compound & symmetry & method & result \\
\hline
Ce1 Cl6 Cs2 & P$\bar{3}$m1 & DFT-PBEsol & unit-cell volume (9 atoms) 287.2 Å³ \\
Co1 Cr6 Mo2 Nb2 Ni1 & P2/m & DFT (r2SCAN) & unit-cell volume (Z = 1) 155.9 Å³ \\
Au1 Rb1 Te2 & P4/mbm & r2SCAN+rVV10 & unit-cell volume 279.7 Å³; number of formula units Z 2 \\
Ba2 Co4 La2 O11 & P4/mmm & DFT (r2SCAN) & unit-cell volume 239.0 Å³; number of formula units Z 1 \\
O5 Ta2 & C2 & r2SCAN+rVV10 & unit-cell volume (14 atoms) 152.6 Å³ \\
Cr1 Nd1 Se3 & Pnma & DFT-PBE & unit-cell volume (20 atoms) 439.8 Å³; volume per atom 21.99 Å³ \\
Ag2 Ge1 Mo1 N4 & I$\bar{4}$ & hybrid DFT (HSE06) & unit-cell volume (Z = 2) 219.2 Å³ \\
Os3 V1 & Pm$\bar{3}$m & DFT-PBE & unit-cell volume 56.44 Å³; number of atoms in the cell 4; volume per atom 14.11 Å³ \\
B1 Fe6 Si2 & P$\bar{6}$2m & HISS & unit-cell volume 99.33 Å³; number of atoms in the cell 9 \\
Ga1 P1 & P$\bar{6}$m2 & DFT-PBE & unit-cell volume 35.98 Å³; number of atoms in the cell 2 \\
Hf1 Sb2 Sr2 Zr1 & P$\bar{4}$m2 & r2SCAN+rVV10 & unit-cell volume (6 atoms) 172.7 Å³ \\
Bi1 Cr2 Cu1 O6 & Imm2 & DFT (r2SCAN) & unit-cell volume (40 atoms) 418.4 Å³; volume per atom 10.46 Å³ \\
Al1 Ga1 In1 P3 & Cm & DFT (LDA) & unit-cell volume 256.7 Å³; number of atoms in the cell 12 \\
YLF (LiYF$_4$) & - & HSE06+D3 & unit-cell volume (24 atoms) 280.3 Å³ \\
W & Im$\bar{3}$m & DFT-PBEsol & unit-cell volume 31.43 Å³; number of atoms in the cell 2; volume per atom 15.72 Å³ \\
pyrite-type NiS$_2$ & Pa$\bar{3}$ & DFT-PBEsol & unit-cell volume (12 atoms) 168.2 Å³ \\